DFT results

mTASK gives FeCo3Ni2 (space group P2/m, #10) a net magnetic moment of 1.7 μB/atom.

DFT-r2SCAN predicts that RbMnOsO6 (space group P312, #149) has an electron density of states mass of 8.3 m_e, an effective density of conduction states at 300 K of 6e+20 per cm³, a distance to the next conduction band of its spin of 0.00 eV, a hole density of states mass of 21 m_e, an effective density of valence states at 300 K of 2.5e+21 per cm³ and a distance to the next valence band of its spin of 0.00 eV.